DFT results

r2SCAN+rVV10 predicts that BeN₂Sr₂ (No. 139) has a volume of 17.1 Å³/atom.
PBE gives NbP₂V (010) (No. 44) (9.9 Å film) a work function of 4.66 eV.